First-principles data

When a random alloy of Ca0.5Ba0.5F2 (Pnma) is calculated with HSE06 hybrid DFT (remark: The cell didn't keep the structure that is given, since its atoms lie 0.36 Å (rms) from their sites, so its values are those of a distorted form), the calculated fundamental gap including spin–orbit effects is 8.90 eV.

When NpTl2Br8 (C2/m) is calculated with r²SCAN+rVV10, the calculated fundamental gap including spin–orbit effects is 0.00 eV.

We ran r2SCAN meta-GGA on RhNi2W (Pmmn) and found that its calculated fundamental gap including spin–orbit effects is 0.00 eV.

When CuPt3Y2 (P6_3/mmc) is calculated with r2SCAN meta-GGA, the calculated fundamental gap including spin–orbit effects is 0.00 eV.

We ran r2SCAN meta-GGA on SnIrRhHf (F-43m) and found that its calculated fundamental gap including spin–orbit effects is 0.00 eV.

We ran r2SCAN meta-GGA on Ni2AcLaSb2 (P-3m1) and found that its calculated fundamental gap including spin–orbit effects is 0.00 eV.

We ran r2SCAN meta-GGA on PaK2TeO6 (P4mm) and found that its calculated fundamental gap including spin–orbit effects is 0.00 eV.

When SnAl6Ga12 (R-3m) is calculated with r2SCAN meta-GGA, the calculated fundamental gap including spin–orbit effects is 0.00 eV.

We ran r2SCAN meta-GGA on La4In3Sn (Pmm2) and found that its calculated fundamental gap including spin–orbit effects is 0.00 eV.

When Mg4AuBi (Pmc21) is calculated with HSE06 hybrid DFT, the calculated fundamental gap including spin–orbit effects is 0.00 eV.

When Bi2CrTi4 (I4/mcm) is calculated with r2SCAN meta-GGA, the calculated fundamental gap including spin–orbit effects is 0.00 eV.

We ran r²SCAN's bands with HSE06's correction to the gap (with spin-orbit coupling) on GaAuTeS (Cc) (temperature: 600, carriers: electrons, doping: 19) and found that its calculated fundamental gap including spin–orbit effects is 1.95 eV.

When TlMn3I8 (R-3m) is calculated with r²SCAN+U+rVV10, the calculated fundamental gap including spin–orbit effects is 0.00 eV.

When W6VNb (Cmmm) is calculated with r2SCAN meta-GGA, the calculated fundamental gap including spin–orbit effects is 0.00 eV.

We ran r2SCAN meta-GGA on Ir3Ni (R-3m) and found that its calculated fundamental gap including spin–orbit effects is 0.00 eV.

When antiperovskite SnYb3O (Pm-3m) is calculated with HSE06 hybrid DFT, the calculated fundamental gap including spin–orbit effects is 0.00 eV.